Computed values

compound; space group; system; method; remark; result
orthorhombic Ba₂Ga₂Zn; Immm, orthorhombic; -; r²SCAN; -; bulk modulus K 32 GPa
orthorhombic Ge₄Ti₅; Pnma, orthorhombic; -; PBEsol+DMFT at 600 K with a fixed double counting; -; magnetic-ion character at the poorer band edge in DMFT, set to 0 if gapless or if a wide band determines the gap 0.00 %
rutile tin dioxide; -; V_Sn-Hᵢ complex; HSE06; v_Sn–H_i can rearrange into a lower defect; "(2-/3-) level relative to the valence band maximum 2.14 eV; (2-/3-) level's depth below the conduction band minimum 0.70 eV"
monoclinic GaNaO₈S₂; C2/m, monoclinic; -; r²SCAN; -; E_form -1.74 eV per atom